Simulation summary

Compound & Space group & Functional & Colour CIELAB (L*) & Colour CIELAB (a*) & Colour CIELAB (b*) & Colour CIELAB (C*) \\
\hline
La$_2$AgGa$_4$Al$_3$ & P-4m2 & r²SCAN & 83 & 0.00 & 1 & 1 \\